* ThSi2-type BaGe2 (space group I41/amd): rVV10 cell volume V (12 atoms) 352.1 Å³
* Mg2Ac2Ge2IBr (space group P2/m): rev-vdW-DF2 cell volume V 515.2 Å³, number of atoms in the cell 16, volume per atom 32.20 Å³
* tetragonal chromium arsenide (CrAs) (space group I41md, No. 109): r²SCAN cell volume V (Z = 4) 135.5 Å³
* tetragonal SnNi6Ta (space group P4/mmm, No. 123): HISS cell volume V (8 atoms) 96.37 Å³, volume per atom 12.05 Å³